Simulation summary

crystal, symmetry, system, theory, remark, surface energy [J m⁻²]
MnCr2TeO8, No. 65, "(100) face, t_film = 9.5 Å", DFT-PBEsol, not the ground state, 0.56